Calculated properties

r2SCAN with HSE06's shift gives amorphous SnGaSiAlOx (Sn:Ga:Si:Al = 50:24:18:8) (remark: a learned potential made the glass) a refractive index at 633 nm of 1.895.
r2SCAN with HSE06's shift gives amorphous Sn-In-Ga-O (cation ratio Sn:In:Ga = 69:19:12) (remark: a learned potential made the glass) a refractive index at 633 nm of 2.085.
r2SCAN with HSE06's shift predicts that amorphous GaSnMgOx (Ga:Sn:Mg = 46:39:15) (remark: a learned potential made the glass) has a refractive index at 633 nm of 1.945.
r2SCAN with HSE06's shift gives amorphous Sn56Zn23Si21 oxide (remark: a learned potential made the glass) a refractive index at 633 nm of 1.931.